First-principles data

Calculations on Sc4AsS3 (R-3m) with DFT (r2SCAN) yield a cell volume (hexagonal axes, Z = 3) of 441.1 Å³ and a volume per atom of 18.38 Å³.